Computed values

At the r2SCAN+rVV10 level, triclinic C9H11ClFNPd in No. 2 shows a formation energy of -0.18 eV atom⁻¹.
According to DFT (r2SCAN), SmPd2Ga2 in I4/mmm has an absorption cross section per particle volume (C_abs/V) for a small sphere immersed in water, 400 to 700 nm of 32 μm²/μm³ and an absorption cross section per particle volume (C_abs/V) for a small sphere immersed in water, 700 to 1350 nm of 4.1 μm²/μm³.
According to DFT (r2SCAN), the (001) surface of pucherite (BiVO4) (outermost layer O, subsurface O and BiV, from the bulk band edges) has an E_vac − E_CBM of 4.91 eV.
At the r2SCAN+U level, K3Ag2NpCl9 in P-3m1 shows a Np-projected spin moment magnitude from a calculation with spin-orbit coupling of 2.79 μB.
According to DFT (r2SCAN), monoclinic Ca2Ta2VO8 (calcium tantalum vanadium oxide) in No. 15 has an average spin moment per V atom including induced moments of 2.93 μB.
At the r2SCAN+rVV10 level, triclinic BaAu2SnSeS3 in No. 1 shows a stiffness matrix element C45 of -3.2 GPa, a stiffness matrix element C46 of -0.8 GPa and a stiffness matrix element C56 of -0.1 GPa.
At the DFT (r2SCAN) level, the point defect H_i^× in tetragonal NbVCu2Ge4 (niobium vanadium copper germanide) in No. 99 (supercell size: 32 atoms, reference: pure elements) shows a defect formation energy of 0.87 eV.
At the DFT (PBEsol) level, the (105) surface of tetragonal intermetallic PrNb2Ir2 in No. 139 shows a γ_surf of 1.95 J/m^2.
At the r2SCAN+rVV10 level, Nb3B4(011) deposited on MgSe(100) (remark: this method failed a lab check: work of separation) shows a work of separation W_sep of 1.65 J/m^2.
According to MACE-MPA-0 (machine-learned potential), beta-MoGe2 in I4/mmm (+1.6% uniaxial strain along [110], other dimensions held) has a strain energy Es of 3.985 meV per atom and a uniaxial tensile stress (negative in compression) of 4.891 GPa.
At the HSE06 + spin-orbit coupling level, hole-type charge carriers in cubic CaGeF6 in No. 225 (remark: The holes are so heavy that they may hop rather than move in bands, which the calculation assumes) shows a Seebeck coefficient S at T = 300 K and doping concentration 1e+18 cm⁻³ of 839 uV/K, a Seebeck coefficient S at T = 300 K and doping concentration 1e+19 cm⁻³ of 640 uV/K, a Seebeck coefficient S at T = 300 K and doping concentration 1e+20 cm⁻³ of 442 uV/K and a Seebeck coefficient S at T = 300 K and doping concentration 1e+21 cm⁻³ of 243 uV/K.
According to r2SCAN+rVV10, monoclinic InGeS3 in No. 12 (remark: without LO-TO splitting) has a highest phonon wavenumber at q = 0 (without LO–TO splitting) of 424 cm^-1.
According to DFT (PBEsol), orthorhombic ordered CaSe0.25Te0.75 in No. 65 (+1.5% [010] uniaxial strain) has a computed minimum direct energy gap of 1.378 eV.
At the r2SCAN+rVV10 level, tetragonal In2Se2S in No. 109 shows a density of states effective mass for electrons of 0.25 mₑ, a 300 K effective density of conduction-band states NC of 3e+18 cm^-3, an energy difference between the first and second conduction bands of 0.90 eV, a hole eff. mass of 0.82 mₑ, a hole density-of-states effective mass of 2.0 mₑ and an effective density of states in the valence band at 300 K of 7.2e+19 cm^-3.
According to DFT (r2SCAN), CoRh3Pt12 in P4/mmm has a density of states at the Fermi energy including spin-orbit interaction of 1.21 per eV per atom and a binding energy per atom relative to free atoms (SOC included) of 5.18 eV atom⁻¹.
At the r2SCAN+rVV10 level, trigonal Li15Mg9Pd11AgSn12 in No. 156 shows a minimum plasma energy over polarizations of 5.55 eV, a ratio of the two largest principal plasma energies (smaller/larger) of 1, an α_sol (flat surface) of 31 %, a luminous transmittance in daylight (10 nm film) of 84 %, a localized surface plasmon resonance quality factor −ε1/ε2 at 633 nm of 2.50 and a reflectivity at 633 nm of 73 %.
According to r2SCAN0, tetragonal Ba24VSi7O40 in No. 119 has a formation energy of -3.17 eV atom⁻¹.
At the DFT (r2SCAN) level, rhombohedral BiInO2 (bismuth indium oxide) in No. 166 shows a volume per atom of 16.8 Å^3/atom.
According to hybrid DFT (HSE06), monoclinic WAlO4 (tungsten aluminum oxide) in No. 12 ((010) in-plane biaxial strain of -1%) has a computed E_gap of 2.34 eV.
At the DFT (r2SCAN) level, the (100) surface of HP2-SiS2 in P21/c (ending in 2 S over Si) shows a γ_surf of 0.46 J/m^2.
According to r2SCAN+rVV10, monoclinic Ba3Zn2O5 (barium zinc oxide) in No. 14 has a calculated density of 6.05 g/cm^3, an energy relative to competing phases of 17 meV per atom and a cohesive energy of 4.85 eV atom⁻¹.
At the DFT (r2SCAN) level, tetragonal intermetallic V2Al in No. 139 shows a bulk modulus of 161 GPa.
At the HSE06+BSE level, zircon-type CaCrO4 shows an electron–hole binding energy of the lowest direct excitonic state of 2.199 eV and an optical gap (lowest bright exciton) of 2.006 eV.
At the DFT (r2SCAN) level, the (100) surface of Hf2NbGe2 in P4/mbm shows a γ_surf of 2.18 J/m^2.